First-principles data

[r²SCAN+U] rhombohedral La2NiMnO6 [No. 148]: site moments (Ni) = 1.64 μB, site moments (Mn) = 2.73 μB; vs measured: La2NiMnO6 (double perovskite): ordered moment 1.9 μB (ceramic, for Ni, neutron diffraction), ordered moment 3 μB (ceramic, for Mn, neutron diffraction)
[r2SCAN meta-GGA] HfMoFe4 [No. 216]: site moments (Hf) = -0.27 μB, site moments (Mo) = 0.37 μB, site moments (Fe) = 2.58 μB
[r2SCAN meta-GGA] K2IrTa3O12 [No. 166]: site moments (Ir) = 0.75 μB
[r²SCAN+U+rVV10] Cs2RbVCl6 [No. 225]: site moments (V) = 1.74 μB
[r²SCAN+U] Ga2UBr6 [No. 14]: site moments (U) = 1.95 μB
[r²SCAN+U] Tutton salt K2Co(SO4)2·6H2O: site moments (Co) = 2.63 μB
[r2SCAN meta-GGA] EuY2F8 [Cm]: site moments (Eu) = 6.82 μB
[r2SCAN meta-GGA] Ta2MnRu5B2 [P4/mbm]: site moments (Ta) = -0.04 μB, site moments (Mn) = 3.28 μB
[r2SCAN meta-GGA] Mn15Co4Ga [P4/mmm]: site moments (Ga) = -0.09 μB
[r²SCAN+U] MnP4O12 [No. 60]: site moments (Mn) = 2.57 μB
[r²SCAN+U] NiCr2GeO6 [No. 146]: site moments (Ni) = -1.66 μB
[r²SCAN+rVV10] CeYTe6 [No. 38]: site moments (Ce) = 0.89 μB
[r²SCAN+U+rVV10] InTiSn2Cl8 [No. 2]: site moments (Ti) = 0.83 μB
[r²SCAN+rVV10] Ac3N3Br [No. 148]: site moments (N) = 0.05 μB
[r2SCAN meta-GGA] HfMn2Ni9 [No. 123]: site moments (Hf) = -0.09 μB, site moments (Mn) = 3.62 μB
[r2SCAN meta-GGA] CuZn2MnSe4 [No. 121]: site moments (Cu) = -0.22 μB, site moments (Mn) = 4.08 μB, site moments (Se) = -0.06 μB
[r²SCAN+rVV10] ordered CsNpSe0.5S1.5 [No. 156]: site moments (Se) = -0.04 μB
[r²SCAN+U] Tl2FeF6 [No. 2]: site moments (Fe) = 4.04 μB
[r2SCAN meta-GGA] Hf3MnB7 [No. 63]: site moments (Mn) = 1.70 μB
[r2SCAN meta-GGA] Ca3Ce2PaN6 [No. 12]: site moments (Ce) = 0.47 μB
[r2SCAN meta-GGA] Ni5Pt2Ga2 [No. 12]: site moments (Pt) = 0.11 μB
[r²SCAN+rVV10] Rb5GdO4 [Pmmn]: site moments (Gd) = 6.81 μB
[r2SCAN meta-GGA] Sc4IrBi2 [I4/mcm]: site moments (Sc) = 0.13 μB, site moments (Ir) = -0.06 μB
[r²SCAN+U] Rb2NaNpO4 [P2/m]: site moments (Np) = 1.75 μB